Simulation summary

AgO4VZn [I-4], positive charge carriers (holes) by HSE06 + spin-orbit coupling (remark: The holes are so heavy that they may hop rather than move in bands, which the calculation assumes) => S at carrier concentration 1e+18 cm⁻³ and T = 900 K 885 uV/K, S at carrier concentration 1e+19 cm⁻³ and T = 900 K 687 uV/K, S at carrier concentration 1e+20 cm⁻³ and T = 900 K 488 uV/K, S at carrier concentration 1e+21 cm⁻³ and T = 900 K 288 uV/K
Li2P2S6 [C2/m], holes by r2SCAN + spin-orbit coupling => S at carrier concentration 1e+18 cm⁻³ and T = 900 K 762 uV/K, S at carrier concentration 1e+19 cm⁻³ and T = 900 K 564 uV/K, S at carrier concentration 1e+20 cm⁻³ and T = 900 K 367 uV/K, S at carrier concentration 1e+21 cm⁻³ and T = 900 K 182 uV/K
B3Ge [Imma], electrons in the conduction band by HSE06 + spin-orbit coupling => S at carrier concentration 1e+18 cm⁻³ and T = 900 K -660 uV/K, S at carrier concentration 1e+19 cm⁻³ and T = 900 K -462 uV/K, S at carrier concentration 1e+20 cm⁻³ and T = 900 K -266 uV/K, S at carrier concentration 1e+21 cm⁻³ and T = 900 K -83 uV/K
orthorhombic BiO4V, positive charge carriers (holes) by HSE06 + spin-orbit coupling => S at carrier concentration 1e+18 cm⁻³ and T = 900 K 780 uV/K, S at carrier concentration 1e+19 cm⁻³ and T = 900 K 582 uV/K, S at carrier concentration 1e+20 cm⁻³ and T = 900 K 384 uV/K, S at carrier concentration 1e+21 cm⁻³ and T = 900 K 191 uV/K
As4Be2SiSn [I-4], positive charge carriers (holes) by HSE06 + spin-orbit coupling => S at carrier concentration 1e+18 cm⁻³ and T = 900 K 601 uV/K, S at carrier concentration 1e+19 cm⁻³ and T = 900 K 406 uV/K, S at carrier concentration 1e+20 cm⁻³ and T = 900 K 228 uV/K, S at carrier concentration 1e+21 cm⁻³ and T = 900 K 99 uV/K
Ba2BiMgSb [Cmc2_1], electrons in the conduction band by HSE06 + spin-orbit coupling => S at carrier concentration 1e+18 cm⁻³ and T = 900 K -482 uV/K, S at carrier concentration 1e+19 cm⁻³ and T = 900 K -354 uV/K, S at carrier concentration 1e+20 cm⁻³ and T = 900 K -174 uV/K, S at carrier concentration 1e+21 cm⁻³ and T = 900 K -69 uV/K
Ag2BaGeS3Se [P1], electrons in the conduction band by r2SCAN + spin-orbit coupling (remark: The undoped crystal's own electrons and holes change the coefficient by 10 μV/K or more up to 10¹⁸ per cm³ at 900 K, and the second set's often at heavier doping and lower temperature too. Those values hang on the gap, and on giving electrons and holes the same relaxation time. r2SCAN usually makes a gap too narrow. HSE06 gives these bands a gap of 1.46 eV) => S at carrier concentration 1e+18 cm⁻³ and T = 900 K -548 uV/K, S at carrier concentration 1e+19 cm⁻³ and T = 900 K -379 uV/K, S at carrier concentration 1e+20 cm⁻³ and T = 900 K -196 uV/K, S at carrier concentration 1e+21 cm⁻³ and T = 900 K -76 uV/K
CaMgGe2O6 [C2/c], electrons by HSE06 + spin-orbit coupling => S at carrier concentration 1e+18 cm⁻³ and T = 900 K -522 uV/K, S at carrier concentration 1e+19 cm⁻³ and T = 900 K -325 uV/K, S at carrier concentration 1e+20 cm⁻³ and T = 900 K -146 uV/K
O3SnTi [P2_1/m], positive charge carriers (holes) by HSE06 + spin-orbit coupling => S at carrier concentration 1e+18 cm⁻³ and T = 900 K 710 uV/K, S at carrier concentration 1e+19 cm⁻³ and T = 900 K 512 uV/K, S at carrier concentration 1e+20 cm⁻³ and T = 900 K 316 uV/K, S at carrier concentration 1e+21 cm⁻³ and T = 900 K 136 uV/K
CsF5PdRb2 [P4/mbm], positive charge carriers (holes) by HSE06 + spin-orbit coupling (remark: The holes are so heavy that they may hop rather than move in bands, which the calculation assumes) => S at carrier concentration 1e+18 cm⁻³ and T = 900 K 858 uV/K, S at carrier concentration 1e+19 cm⁻³ and T = 900 K 661 uV/K, S at carrier concentration 1e+20 cm⁻³ and T = 900 K 462 uV/K, S at carrier concentration 1e+21 cm⁻³ and T = 900 K 262 uV/K
Mg4CdTe5 [P3m1], electrons by r2SCAN + spin-orbit coupling => S at carrier concentration 1e+18 cm⁻³ and T = 900 K -404 uV/K, S at carrier concentration 1e+19 cm⁻³ and T = 900 K -209 uV/K, S at carrier concentration 1e+20 cm⁻³ and T = 900 K -85 uV/K
I7Nb3Te [P3m1], electrons in the conduction band by HSE06 + spin-orbit coupling => S at carrier concentration 1e+18 cm⁻³ and T = 900 K -576 uV/K, S at carrier concentration 1e+19 cm⁻³ and T = 900 K -493 uV/K, S at carrier concentration 1e+20 cm⁻³ and T = 900 K -298 uV/K, S at carrier concentration 1e+21 cm⁻³ and T = 900 K -101 uV/K
Y3AlC [Pm-3m], holes by HSE06 + spin-orbit coupling => S at carrier concentration 1e+18 cm⁻³ and T = 900 K -22 uV/K, S at carrier concentration 1e+19 cm⁻³ and T = 900 K -21 uV/K, S at carrier concentration 1e+20 cm⁻³ and T = 900 K -4 uV/K, S at carrier concentration 1e+21 cm⁻³ and T = 900 K 91 uV/K
vlodavetsite (Ca2Al(SO4)2ClF2·4H2O), positive charge carriers (holes) by r2SCAN + spin-orbit coupling (remark: The holes are so heavy that they may hop rather than move in bands, which the calculation assumes) => S at carrier concentration 1e+18 cm⁻³ and T = 900 K 848 uV/K, S at carrier concentration 1e+19 cm⁻³ and T = 900 K 650 uV/K, S at carrier concentration 1e+20 cm⁻³ and T = 900 K 451 uV/K, S at carrier concentration 1e+21 cm⁻³ and T = 900 K 254 uV/K
C14H12CdN8S2 [P-1], electrons by HSE06 + spin-orbit coupling (remark: The electrons are so heavy that they may hop rather than move in bands, which the calculation assumes) => S at carrier concentration 1e+18 cm⁻³ and T = 900 K -745 uV/K, S at carrier concentration 1e+19 cm⁻³ and T = 900 K -546 uV/K, S at carrier concentration 1e+20 cm⁻³ and T = 900 K -346 uV/K, S at carrier concentration 1e+21 cm⁻³ and T = 900 K -135 uV/K
CuS4ScTi [Imma], electrons in the conduction band by HSE06 + spin-orbit coupling => S at carrier concentration 1e+18 cm⁻³ and T = 900 K 43 uV/K, S at carrier concentration 1e+19 cm⁻³ and T = 900 K -143 uV/K, S at carrier concentration 1e+20 cm⁻³ and T = 900 K -208 uV/K, S at carrier concentration 1e+21 cm⁻³ and T = 900 K -106 uV/K